KBr(100) [Fm-3m] grown on TiO2(100) [P4_2/mnm] by r2SCAN+rVV10 -> work of separation 0.374 J/m², minimum distance across the interface d_min 2.65 Å, potential step due to the interface dipole -0.530 eV
film of HgF2(110) [Fm-3m] on Ge(110) [Fd-3m], lattice match 2 by r2SCAN+rVV10 with HSE06 band edges -> VBO (HgF2 − Ge) -2.71 eV, CBO (HgF2 − Ge) -0.900 eV
orthorhombic Pd2PtNi5 in Cmmm by DFT (PBEsol) -> mean atomic volume 12.2 Å3/atom
CdH10C8O12 in P-1 by r2SCAN+rVV10 -> Cd 4d orbital occupancy per atom 10, centroid of the occupied Cd 4d PDOS (E_VBM = 0) -6.83 eV, H 1s orbital occupancy per atom 0.4, centroid of the occupied H 1s PDOS (E_VBM = 0) -8.25 eV, C 2p orbital occupancy per atom 2.2, centroid of the occupied C 2p PDOS (E_VBM = 0) -6.13 eV
ilmenite-type magnesium metastannate in R-3 by r2SCAN+rVV10 -> density ρ 5.67 g cm⁻³, signed distance to the hull of all other phases (positive above) 5 meV atom⁻¹, cohesive energy (E_coh) 5.14 eV per atom
monoclinic Li3MgPd4Zn4 in Cm by SevenNet-l3i5 (machine-learned potential) -> Voigt–Reuss–Hill shear modulus 28.24 GPa, Young's modulus (Voigt–Reuss–Hill average) 76.95 GPa, Voigt-Reuss-Hill Poisson ratio ν_VRH 0.363, longitudinal sound speed in the polycrystalline material 4.347 km/s, isotropic aggregate VS 2.018 km/s, Debye characteristic temperature from elastic data 276.8 K
trigonal Pd3PtAg2S6 in P-3m1, pressurized to 16 GPa by hybrid DFT (HSE06) -> minimum optical phonon frequency ω_min at the Γ point (imaginary modes negative) 77.37 cm^-1
ZrTi3Zn4 in P4mm by TM -> electronic density of states near the Fermi level (within about 0.2 eV) 0.808 states/eV per atom